Computed values

interface between TiN (001) and LaScO3 (010) by r²SCAN+rVV10 -> equilibrium interface separation deq 2.15 Å
interface between Cd (0001) and Sr-ended SrHfO3 (101) by r²SCAN+rVV10 -> equilibrium interface separation deq 2.86 Å